{"formula": "PtGeSe", "sg": "No. 29", "xc": "DFT (r2SCAN)", "remark": "signs depend on the cell's orientation", "ions' part of the Pockels coefficient (r23) [pm/V]": -0.74, "ions' part of the Pockels coefficient (r33) [pm/V]": 0.51, "ions' part of the Pockels coefficient (r51) [pm/V]": 0.05, "ions' part of the Pockels coefficient (r13) [pm/V]": -0.16, "ions' part of the Pockels coefficient (r42) [pm/V]": -0.04}
{"formula": "GaBiO2S", "sg": "No. 99", "xc": "DFT (r2SCAN)", "remark": "signs depend on the cell's orientation", "ions' part of the Pockels coefficient (r51) [pm/V]": 7.62, "ions' part of the Pockels coefficient (r13) [pm/V]": 4.19, "ions' part of the Pockels coefficient (r33) [pm/V]": 0.99}
{"formula": "ordered Mg0.75Cd0.25O", "sg": "No. 31", "xc": "DFT (r2SCAN)", "remark": "signs depend on the cell's orientation", "ions' part of the Pockels coefficient (r33) [pm/V]": -2.04, "ions' part of the Pockels coefficient (r13) [pm/V]": 0.78, "ions' part of the Pockels coefficient (r23) [pm/V]": 0.75, "ions' part of the Pockels coefficient (r42) [pm/V]": 0.62, "ions' part of the Pockels coefficient (r51) [pm/V]": 0.56}
{"formula": "TaHo3O7", "sg": "No. 20", "xc": "DFT (r2SCAN)", "remark": "signs depend on the cell's orientation", "ions' part of the Pockels coefficient (r41) [pm/V]": 0.67, "ions' part of the Pockels coefficient (r63) [pm/V]": -0.56, "ions' part of the Pockels coefficient (r52) [pm/V]": 0.02}
{"formula": "InBiBa2Se5", "sg": "No. 36", "xc": "r2SCAN and r2SCAN+rVV10", "remark": "signs depend on the cell's orientation", "ions' part of the Pockels coefficient (r51) [pm/V]": -3.97, "ions' part of the Pockels coefficient (r42) [pm/V]": -0.37, "ions' part of the Pockels coefficient (r33) [pm/V]": -0.81, "ions' part of the Pockels coefficient (r13) [pm/V]": -0.43, "ions' part of the Pockels coefficient (r23) [pm/V]": 0.45}
{"formula": "NbInMg2O6", "sg": "No. 146", "xc": "DFT (r2SCAN)", "remark": "signs depend on the cell's orientation", "ions' part of the Pockels coefficient (r33) [pm/V]": 6.21, "ions' part of the Pockels coefficient (r51) [pm/V]": 1.99, "ions' part of the Pockels coefficient (r22) [pm/V]": -0.54, "ions' part of the Pockels coefficient (r11) [pm/V]": -0.22, "ions' part of the Pockels coefficient (r13) [pm/V]": -0.06, "ions' part of the Pockels coefficient (r41) [pm/V]": -0.14}
{"formula": "ZnTiN2", "sg": "Pna21", "xc": "DFT (r2SCAN)", "remark": "signs depend on the cell's orientation", "ions' part of the Pockels coefficient (r33) [pm/V]": 1.75, "ions' part of the Pockels coefficient (r23) [pm/V]": -1.53, "ions' part of the Pockels coefficient (r42) [pm/V]": -0.91, "ions' part of the Pockels coefficient (r51) [pm/V]": -1.08, "ions' part of the Pockels coefficient (r13) [pm/V]": -0.82}
{"formula": "AsOF", "sg": "No. 9", "xc": "r2SCAN and r2SCAN+rVV10", "remark": "signs depend on the cell's orientation", "ions' part of the Pockels coefficient (r11) [pm/V]": -4.67, "ions' part of the Pockels coefficient (r62) [pm/V]": 1.25, "ions' part of the Pockels coefficient (r33) [pm/V]": 0.98, "ions' part of the Pockels coefficient (r53) [pm/V]": -0.69, "ions' part of the Pockels coefficient (r23) [pm/V]": -1.15, "ions' part of the Pockels coefficient (r42) [pm/V]": -0.49}